Simulation summary

compound & symmetry & system & method & remark & formation enthalpy [eV atom⁻¹] \\
\hline
YScN$_2$ & R$\bar{3}$m, no. 166 & - & r2SCAN meta-GGA & - & -2.01 \\
Mo2Se3Te & Pm & sheet, 1 layer & r²SCAN+rVV10 & - & -0.50 \\
Ag$_8$Ga$_3$ & C2/m, no. 12 & - & r2SCAN meta-GGA & - & 0.02 \\
SrRhRuO$_6$ & P312, no. 149 & - & r2SCAN meta-GGA & - & -1.50 \\
full-Heusler TaFe2Al & Fm-3m & - & DFT-LDA & doubtful: it includes the strain energy of another functional's geometry & -0.53 \\
Pr$_3$Tb$_3$Al$_2$Br$_6$ & Fmmm, no. 69 & - & r²SCAN+rVV10 & - & -1.39 \\
C$_{11}$H$_{15}$NO & P$\bar{1}$, no. 2 & - & r²SCAN+rVV10 & - & -0.18 \\
Ti$_2$W$_2$C$_3$N & P6$_3$/mmc, no. 194 & - & r2SCAN meta-GGA & - & -0.83 \\
Y$_2$NiSi & P2$_1$/m, no. 11 & - & r2SCAN meta-GGA & - & -0.67 \\
SrMgGaAl$_2$ & Imm2, no. 44 & - & r2SCAN meta-GGA & - & -0.34 \\
Pt$_2$IrZn & Cmmm, no. 65 & - & vdW-DF2 & - & -0.20 \\
MgCuAl$_4$ & Cmcm, no. 63 & - & r2SCAN meta-GGA & - & -0.08 \\